Mg2CoV2O8 (Cmce) / r2SCAN+U / average self-force constant of Mg: 160 N/m / average self-force constant of Co: 168 N/m / average self-force constant of V: 763 N/m / average self-force constant of O: 245 N/m
Sr3AgSbO6 (R-3c) / r²SCAN / average self-force constant of Ag: 74 N/m / average self-force constant of Sr: 113 N/m / average self-force constant of Sb: 565 N/m / average self-force constant of O: 156 N/m
YFeO4 (I41/amd) / r2SCAN+U / average self-force constant of Y: 195 N/m / average self-force constant of Fe: 601 N/m / average self-force constant of O: 197 N/m
SrAu2S4 (I41/a) / r²SCAN / average self-force constant of Sr: 74 N/m / average self-force constant of Au: 235 N/m / average self-force constant of S: 145 N/m
AuGaSe2 (P42/m) / r2SCAN+rVV10 / average self-force constant of Au: 115 N/m / average self-force constant of Ga: 147 N/m / average self-force constant of Se: 143 N/m
perovskite rubidium calcium hydride / r²SCAN / average self-force constant of Rb: 25 N/m / average self-force constant of Ca: 103 N/m / average self-force constant of H: 38 N/m
Cs3AuO (P63/mmc) / r2SCAN+rVV10 / average self-force constant of Cs: 39 N/m / average self-force constant of Au: 12 N/m / average self-force constant of O: 56 N/m
CuF3 (P6322) / r²SCAN / average self-force constant of Cu: 364 N/m / average self-force constant of F: 140 N/m